Calculated properties

ordered YGa₁.₅Al₀.₅ [Cm, no. 8] was studied in r2SCAN, where its elastic modulus c46 equals -3.0 GPa.